Simulation summary

Task: estimate the DFT-r2SCAN result for Al2BaZn2 (I4/mmm).
Answer: electric field gradient V_zz at Ba 2.73 ×10²¹ V/m², quadrupole asymmetry parameter for barium 0.00, magnitude of the Ba quadrupole coupling constant 15.6 MHz, highest zero-field quadrupole resonance frequency of the Ba nuclei 7.78 MHz, electric field gradient V_zz at Zn 0.30 ×10²¹ V/m² and quadrupole asymmetry parameter for zinc 0.00

Task: estimate the DFT-r2SCAN result for Al2Pt2RhSnY3 (Amm2).
Answer: electric field gradient V_zz at Sn -5.47 ×10²¹ V/m² and quadrupole asymmetry parameter for tin 0.49

Q: What does DFT-r2SCAN give for KNaCaMg5Si8O22F2 (C2)?
A: The electric field gradient V_zz at F is -2.01 ×10²¹ V/m² and the quadrupole asymmetry parameter for fluorine is 0.06.

Q: What does DFT-r2SCAN give for Cr4MnTa5 (P4/mmm)?
A: The electric field gradient V_zz at Mn is -1.37 ×10²¹ V/m², the quadrupole asymmetry parameter for manganese is 0.00, the magnitude of the Mn quadrupole coupling constant is 11.0 MHz and the highest zero-field quadrupole resonance frequency of the Mn nuclei is 3.29 MHz.

Task: estimate the r2SCAN+rVV10 result for K2PoS2Ti (Cmcm).
Answer: electric field gradient V_zz at K -1.36 ×10²¹ V/m², quadrupole asymmetry parameter for potassium 0.82, magnitude of the K quadrupole coupling constant 1.98 MHz, highest zero-field quadrupole resonance frequency of the K nuclei 1.10 MHz, electric field gradient V_zz at Ti 4.46 ×10²¹ V/m² and quadrupole asymmetry parameter for titanium 0.33

Q: What does DFT-r2SCAN give for AgS3SrY (Cmcm)?
A: The electric field gradient V_zz at Y is 3.34 ×10²¹ V/m² and the quadrupole asymmetry parameter for yttrium is 0.30.

Task: estimate the DFT-r2SCAN result for MgPd5Ag4 (P4/mmm).
Answer: electric field gradient V_zz at Mg 0.34 ×10²¹ V/m², quadrupole asymmetry parameter for magnesium 0.00, magnitude of the Mg quadrupole coupling constant 1.61 MHz and highest zero-field quadrupole resonance frequency of the Mg nuclei 0.484 MHz

Q: What does DFT-r2SCAN give for AgSn2Sr (Cmcm)?
A: The electric field gradient V_zz at Sn is 10.3 ×10²¹ V/m² and the quadrupole asymmetry parameter for tin is 0.88.